First-principles data

Compound, Space group, System, Theory, Remark, Net magnetic moment [μB/atom]
Zr₄Fe₂In₅, No. 10, -, r2SCAN meta-GGA, -, 0.2
NpSe₃, No. 11, -, r2SCAN+rVV10, -, 0.0
TiVSi4, P6422, -, r2SCAN meta-GGA, -, 0.0
Ti₃Ta₂AlC₂, No. 156, lattice parameters set to Zr₃Ta₂AlC₂ values, DFT (PBEsol), -, 0.1
PdAg₄Au₄, No. 139, -, r2SCAN meta-GGA, -, 0.0
PbEu2S3, P-3m1, -, r2SCAN+rVV10, -, 2.3
CuHg(SeO₃)₂, No. 14, -, LAK, in its own antiferromagnetic order, 0.0
NiAlSn, F-43m, on the lattice of NiAlGe, DFT (PBEsol), -, 0.0
B1 magnesium telluride, -, -, HSEsol, -, 0.0
Hf₃Be₂B₄, No. 12, -, r2SCAN meta-GGA, -, 0.0
Cs₇SbTe₂, No. 11, -, r2SCAN+rVV10, -, 0.0
VFe₈, No. 139, +0.75% isotropic strain within the (001) plane, DFT (PBEsol), doubtful, 1.8
Gd3O2F4, I4/mmm, -, HSE06 hybrid DFT, -, 2.4
Ac3RuO8, C2/m, -, r2SCAN meta-GGA, -, 0.0
CrV₂MoO₆, No. 146, -, AM05, -, 0.1
CsPd₂Rh₂O₈, No. 12, -, r2SCAN meta-GGA, -, 0.0
Ho₂Ir₂Si, No. 15, -, r2SCAN meta-GGA, 4f moments left out, 0.0
Heusler MgNi₂Sn, -, -, r2SCAN meta-GGA, -, 0.0
Rb₂Zr₉N₉, No. 129, -, r2SCAN+rVV10, -, 0.0
SrNpO₂(SeO₃)₂, No. 2, -, r2SCAN+U, -, 0.0
CdMnTe₂, No. 25, -, r2SCAN+rVV10, not the ground state, 1.2
Re₂Si₃, No. 139, -, vdW-DF-cx, -, 0.0
Sc₃S, No. 63, -, r2SCAN meta-GGA, -, 0.0
CrTiSbO₆, No. 113, -, r2SCAN+U, -, 0.0